Calculated properties

When B4C3Ni4Y3 (I4/mmm) is calculated with GGA-PBE, the conventional cell volume is 324.8 Å³ and the number of formula units Z is 2. When BiBr9Cs3Sb (P3m1) is calculated with r²SCAN+D3(BJ)-ATM, the unit cell volume (14 atoms) is 532.7 Å³. We ran rev-vdW-DF2 on NbSe4Sn2Te4Zr (Pm) and found that its unit cell volume (Z = 1) is 342.3 Å³. We ran GGA-PBE on Al3AsGa3P5 (P1) and found that its volume of the conventional unit cell is 255.5 Å³ and its number of atoms in the cell is 12. We ran SevenNet-l3i5 (machine-learned potential) on CaF2 (Fm-3m) and found that its volume of the unit cell is 167.4 Å³ and its number of atoms in the cell is 12. When Rh3Sb (Pm-3m) is calculated with GGA-PBEsol, the unit-cell volume (Z = 1) is 59.58 Å³. We ran r²SCAN+rVV10 on Sc3SBr7 (P3m1) and found that its unit cell volume (11 atoms) is 309.3 Å³ and its volume per atom is 28.12 Å³. We ran r2SCAN meta-GGA on Al2AsN (Pmn2_1) and found that its conventional cell volume (8 atoms) is 123.5 Å³. We ran r²SCAN+U on F6Mn2Na (P1) and found that its cell volume V is 120.8 Å³ and its number of formula units Z is 1. When Hf2N3Na (P-3m1) is calculated with PET-MAD-S 1.6 (machine-learned potential), the unit cell volume is 74.94 Å³ and the number of formula units Z is 1. We ran r2SCAN meta-GGA on AuRa (Cmcm) and found that its conventional cell volume is 291.0 Å³ and its number of atoms in the cell is 8. We ran PET-OMat-S (machine-learned potential) on Cd5Se2Te4Zn (P3m1) and found that its cell volume V (12 atoms) is 396.0 Å³.